Calculated properties

Crystal; Space group; Theory; Result
Zr2Rh12Si7; P-3; r2SCAN; resistivity × MFP, worst axis 139 ×10⁻¹⁶ Ω m²
LaY3; R-3m; r2SCAN; resistivity × MFP, worst axis 41.1 ×10⁻¹⁶ Ω m²
TaCrMn; Imma; r2SCAN; resistivity × MFP, worst axis 15.9 ×10⁻¹⁶ Ω m²
Co6ZnIn5; Cmmm; r2SCAN; resistivity × MFP, worst axis 32.5 ×10⁻¹⁶ Ω m²
IrCu2Zn5; I4/mmm; r2SCAN; resistivity × MFP, worst axis 17.9 ×10⁻¹⁶ Ω m²
ordered MoAs0.5P1.5; Cm; r2SCAN; resistivity × MFP, worst axis 90.5 ×10⁻¹⁶ Ω m²
Ir3Te2Se4; C2/m; r2SCAN; resistivity × MFP, worst axis 107 ×10⁻¹⁶ Ω m²
Zr2Ni3As3; Pnma; r2SCAN; resistivity × MFP, worst axis 28.6 ×10⁻¹⁶ Ω m²
Ru2NbSi; P4/mmm; r2SCAN; resistivity × MFP, worst axis 23.6 ×10⁻¹⁶ Ω m²
Mn3O5F; P-1; r2SCAN+U; "resistivity × MFP, worst axis 88.1 ×10⁻¹⁶ Ω m²; current spin polarization 100 %"
Nb3V3Pt2; Pmm2; r2SCAN; "resistivity × MFP, worst axis 22.4 ×10⁻¹⁶ Ω m²; current spin polarization -7 %"
PrMnSi; P4/nmm; r2SCAN; "resistivity × MFP, worst axis 52.6 ×10⁻¹⁶ Ω m²; current spin polarization 4 %"